DFT results

| Compound | Space group | Functional | Highest longitudinal-optic (LO) polar mode frequency [cm-1] |
|---|---|---|---|
| Sr2Ga2O5 | Pbca, no. 61 | r2SCAN meta-GGA | 743 |